First-principles data

formula & symmetry & case & functional & remark & result & observed \\
\hline
hexagonal NaCm$_{3}$SiS$_{7}$ & P6$_{3}$ & - & r²SCAN & - & energy above hull 25 meV/atom; cohesive energy 4.95 eV/atom; density 6.58 g/cm³; net moment 0.00 μB per formula unit; formation energy with spin-orbit coupling -1.779 eV/atom & - \\
rhombohedral In$_{2}$NbSe$_{6}$Ta$_{2}$ & R32 & - & r²SCAN & - & wavelength (dip in reflectance) 650 nm; reflectance (dip in reflectance) 32 % & - \\
Cr2N & P2/c & - & r²SCAN & - & elastic constant (C46) -29.5 GPa & - \\
Ac3Si6N11 & P4bm & - & r²SCAN & - & formation energy -1.49 eV/atom & - \\
AgPuTe2 & P-421m & - & r²SCAN+rVV10 & - & electron density of states mass 6.1 m_e; effective density of conduction states at 300 K 3.8e+20 per cm³; distance to the next conduction band of its spin 0.00 eV; distance to the conduction bottom of the other spin 0.87 eV; hole mass 0.90 m_e; hole density of states mass 1.8 m_e & - \\
monoclinic La$_{4}$NiZn & P2$_{1}$/m & - & r²SCAN & - & magnetisation 0.023 T; spin polarisation at Fermi level -3 % & - \\
tetragonal ordered GaSb$_{0.75}$As$_{0.25}$ & I$\bar{4}$2m & p-type transport & HSE06+SOC & - & highest power factor over relaxation time (with a coefficient of at least 100 microvolt per K, 600 K) 15 ×10¹⁰ W/(m K² s); highest power factor over relaxation time (with a coefficient of at least 100 microvolt per K, 900 K) 33 ×10¹⁰ W/(m K² s) & - \\
tetragonal Ga$_{2}$Hf$_{2}$IrPd$_{2}$Rh & P$\bar{4}$m2 & - & LDA & doubtful: it includes the strain energy of another functional's geometry & formation energy -0.78 eV/atom & - \\
tetragonal As$_{2}$KMg$_{4}$P & P4/mmm & at 1 GPa & HSE & - & calculated smallest direct gap 1.885 eV; hole mass (harmonic mean over directions) 0.588 m_e & - \\
rutile SnO2 & P42/mnm & - & r²SCAN & - & density 6.91 g/cm³; energy above competing phases -516 meV/atom & density 7 g/cm³ (tetragonal) \\
tetragonal ordered InP$_{0.75}$As$_{0.25}$ & P$\bar{4}$m2 & V$_{In}^{0}$ defect (next to 4 P), 32-atom cell, from the pure elements & BEEF-vdW & doubtful: it includes the strain energy of another functional's geometry & formation energy 3.75 eV & - \\
ScSeS & P21 & - & r²SCAN & - & mean Bader charge (Sc) 1.84 e; mean Bader charge (Se) -0.63 e; mean Bader charge (S) -1.21 e & - \\
CsYSnBr6 & P312 & - & r²SCAN+rVV10 & - & calculated band gap 3.63 eV & - \\
SrZrSi2O7 & P21/c & at 600 K & r²SCAN & - & frequency below which heat is carried in 100 nm grains (50%) 60 cm-1; frequency below which heat is carried in 100 nm grains (90%) 252 cm-1 & - \\
amorphous Ge23Sb18Se41Te18 & - & - & r²SCAN+rVV10 & a learned potential made the glass & mean Born charge (Ge) 2.29 e; mean Born charge (Sb) 3.21 e; mean Born charge (Se) -1.97 e; mean Born charge (Te) -1.56 e & - \\
Sr2AgAu4Al3 & P-4m2 & - & r²SCAN & - & bulk modulus 78 GPa & - \\